First-principles data

[HSE06+D3] Hg3(AsO4)I (P2_1/m): total spin moment per formula unit = 0.00 μB
[DFT-PBE] Sc6RhTe2 (P-62m): total spin moment per formula unit = 0.00 μB
[DFT (r2SCAN)] Y5Mg2In15Sn2N24 (P3): total spin moment per formula unit = 0.00 μB
[r2SCAN+rVV10] K2CN2 (C2/m): total spin moment per formula unit = 0.00 μB
[SCAN] Rb4RhO4 (C2/m) (remark: another spin order may be lower): total spin moment per formula unit = 3.00 μB
[DFT (r2SCAN)] LaYFe4 (F-43m): total spin moment per formula unit = 8.04 μB
[hybrid DFT (HSE06)] La2Y3Ru2 (C2/c): total spin moment per formula unit = 0.00 μB
[DFT (r2SCAN)] FrLaO2 (I-42d): total spin moment per formula unit = 0.00 μB
[r2SCAN+rVV10] Cs2RbRhO2 (Pnnm): total spin moment per formula unit = 0.00 μB
[r2SCAN+rVV10] BeGa2GeAs4 (I-4): total spin moment per formula unit = 0.00 μB
[DFT-PBE] Pr2BeSiB6 (Amm2) (remark: 4f moments left out): total spin moment per formula unit = 0.00 μB
[DFT (r2SCAN)] HfTi3TaN5 (Cm): total spin moment per formula unit = 0.00 μB
[DFT-PBE] Ho3Au3Bi4 (I-43d) (remark: 4f moments left out): total spin moment per formula unit = 0.00 μB
[r2SCAN+U+rVV10] Ni3SnO5 (P-31m): total spin moment per formula unit = 0.00 μB
[DFT (r2SCAN)] Ti3VN4 (Cmmm): total spin moment per formula unit = 0.00 μB
[DFT (r2SCAN)] Bi3Ge3O11 (Pn-3) (remark: the magnetic order is undecided): total spin moment per formula unit = 0.46 μB
[DFT-PBE] La2CuVS6 (Fm-3m) (remark: another spin order may be lower): total spin moment per formula unit = 0.69 μB
[DFT (r2SCAN)] CuAu (Imma): total spin moment per formula unit = 0.00 μB
[DFT (r2SCAN)] CaGeO3 (C2/c): total spin moment per formula unit = 0.00 μB
[B3LYP] lawrencite (FeCl2): total spin moment per formula unit = 4.00 μB
[DFT-PBEsol] LuTbTe2 (R-3m) (remark: another spin order may be lower): total spin moment per formula unit = 5.56 μB
[DFT-PBEsol] VAu3 (I4/mmm) (remark: not the ground state): total spin moment per formula unit = 2.21 μB
[rev-vdW-DF2] MoReSe4 (P-6m2): total spin moment per formula unit = 0.33 μB
[DFT-PBEsol] CrTiF5 (Immm) (remark: another spin order may be lower): total spin moment per formula unit = 5.00 μB
[DFT (r2SCAN)] Hf2V3FeC2 (P4mm): total spin moment per formula unit = 0.00 μB
[DFT-PBE] Bi4Si3O12 (P-43m): total spin moment per formula unit = 0.00 μB
[DFT (r2SCAN)] Zr6TiN6H2 (R3m): total spin moment per formula unit = 0.00 μB
[DFT (r2SCAN)] Y2Cu2O5 (P2_12_12): total spin moment per formula unit = 0.00 μB
[DFT (r2SCAN)] Ba4CaPt2In (I4/mcm): total spin moment per formula unit = 0.00 μB
[hybrid DFT (HSE06)] YIn2B3O9 (C2/c): total spin moment per formula unit = 0.00 μB
[r2SCAN+rVV10] Er5Hg2Te2 (Cmce) (remark: 4f moments left out): total spin moment per formula unit = 0.91 μB
[r2SCAN+rVV10] Co3Sn2Ge2 (Immm) (remark: another spin order may be lower): total spin moment per formula unit = 1.72 μB